Calculated properties

Cs3PaS6Sn2 (C2/m) | r²SCAN+rVV10 | band centre from the valence band top (filled shells, Sn 5s): -5.03 eV | electrons per atom (filled shells, Sn 5p): 1.6 | electrons per atom (filled shells, S 3p): 4.7 | band centre from the valence band top (filled shells, S 3p): -2.39 eV
Cu2MnSnTe3S (Cm) | r²SCAN+rVV10 | band centre from the valence band top (filled shells, S 3p): -4.33 eV
Br8RbTcTl2 (P2/m) | r²SCAN+rVV10 | band centre from the valence band top (filled shells, Tc 4d): -3.32 eV | electrons per atom (filled shells, Br 4p): 5.3 | band centre from the valence band top (filled shells, Br 4p): -2.43 eV
Cs2YCuBr6 (Fm-3m) | r²SCAN+rVV10 | band centre from the valence band top (filled shells, Br 4p): -3.12 eV
AgB3BaS6 (Cc) | DFT-r2SCAN | band centre from the valence band top (filled shells, S 3p): -2.92 eV
GeTe (Cmcm) | r²SCAN+rVV10 | band centre from the valence band top (filled shells, Te 5p): -3.09 eV
KNbI3Cl3 (R3m) | r²SCAN+rVV10 | band centre from the valence band top (filled shells, Cl 3p): -3.14 eV
MnSe5Th2 (C2/c) | r²SCAN+rVV10 | band centre from the valence band top (filled shells, Se 4p): -2.80 eV
CaCuScSe2Te (Cmcm) | DFT-r2SCAN | band centre from the valence band top (filled shells, Te 5p): -3.10 eV | electrons per atom (filled shells, Se 4p): 5.0 | band centre from the valence band top (filled shells, Se 4p): -3.41 eV
Cs2KNp3S8 (R3m) | r²SCAN+rVV10 | band centre from the valence band top (filled shells, Np 5f): -0.98 eV | electrons per atom (filled shells, S 3p): 4.6 | band centre from the valence band top (filled shells, S 3p): -2.04 eV
Ba2NpRbS5 (Immm) | r²SCAN+rVV10 | band centre from the valence band top (filled shells, Np 5f): -1.36 eV | electrons per atom (filled shells, S 3p): 4.9 | band centre from the valence band top (filled shells, S 3p): -2.01 eV
Br6Cs2MgSn (Fm-3m) | r²SCAN+rVV10 | band centre from the valence band top (filled shells, Br 4p): -2.13 eV
Ag2Cl6RbY (R3) | r²SCAN+rVV10 | band centre from the valence band top (filled shells, Cl 3p): -2.89 eV
Ag5SbSe4 (Cmc21) | DFT-r2SCAN | band centre from the valence band top (filled shells, Se 4p): -3.18 eV
Ba3S4SnTe (Cmcm) | r²SCAN+rVV10 | band centre from the valence band top (filled shells, Te 5s): -8.98 eV | electrons per atom (filled shells, Te 5p): 5.4 | band centre from the valence band top (filled shells, Te 5p): -0.56 eV | electrons per atom (filled shells, S 3p): 5.1 | band centre from the valence band top (filled shells, S 3p): -2.14 eV
I6NpPd (C2/m) | r²SCAN+rVV10 | band centre from the valence band top (filled shells, I 5p): -1.83 eV
RbK2UTe4 (P2/m) | r²SCAN+rVV10 | band centre from the valence band top (filled shells, U 5f): -0.90 eV | electrons per atom (filled shells, Te 5s): 1.7 | band centre from the valence band top (filled shells, Te 5s): -9.91 eV | electrons per atom (filled shells, Te 5p): 4.7 | band centre from the valence band top (filled shells, Te 5p): -1.44 eV
Cl6SnV (P-31c) | r²SCAN+U+rVV10 | band centre from the valence band top (filled shells, Cl 3p): -3.52 eV
CaCl6K2Pb (P21/c) | r²SCAN+rVV10 | band centre from the valence band top (filled shells, Cl 3p): -1.52 eV
AgI4In2Li (P2/m) | r²SCAN+rVV10 | band centre from the valence band top (filled shells, I 5p): -2.79 eV
AgGaS2 (Pna21) | DFT-r2SCAN | band centre from the valence band top (filled shells, S 3p): -3.01 eV
AsSeTe (C2/m) | r²SCAN+rVV10 | band centre from the valence band top (filled shells, Te 5p): -3.17 eV | electrons per atom (filled shells, Se 4p): 4.3 | band centre from the valence band top (filled shells, Se 4p): -3.14 eV
Br6CsSrU (P-31c) | r²SCAN+U | band centre from the valence band top (filled shells, Br 4p): -3.25 eV
Cs2S6Sb2Sn (P-3) | r²SCAN+rVV10 | band centre from the valence band top (filled shells, Sb 5s): -8.20 eV | electrons per atom (filled shells, Sb 5p): 2.6 | electrons per atom (filled shells, S 3p): 4.7 | band centre from the valence band top (filled shells, S 3p): -1.92 eV